Calculated properties

Formula; Space group; Functional; Density [g/cm3]; ΔE vs. competing phases [meV per atom]; Atomization energy per atom [eV atom⁻¹]; DOS at E_F [per eV per atom]
Ta3Mn3C; P-31m; r²SCAN; 11.02; 243; 5.98; 0.57